Compound; Space group; Method; Result
Sr2SH2; P-3m1; AM05; unit cell volume (Z = 1) 103.6 Å³
B2 ScAg; Pm-3m; PET-OMat-S (machine-learned potential); "unit cell volume 40.61 Å³; number of atoms in the cell 2"
YCu4Si2; P4_2/mnm; r2SCAN meta-GGA; "unit cell volume 200.8 Å³; number of formula units Z 2; volume per atom 14.34 Å³"
Nb4CuIn; I422; r2SCAN meta-GGA; unit cell volume (Z = 2) 214.1 Å³
KLuHgTe3; R-3m; r2SCAN meta-GGA; "unit cell volume (hexagonal axes, Z = 6) 1262 Å³; volume per atom 35.06 Å³"
La5Mn3In2; I2_13; DFT (PBE); unit cell volume (40 atoms) 1108 Å³
Mo3Ta2NbC6; P-3m1; r2SCAN meta-GGA; "unit cell volume 129.1 Å³; number of formula units Z 1"
TeO2F2; P4/mmm; DFT-LDA; "unit cell volume 87.50 Å³; number of atoms in the cell 5"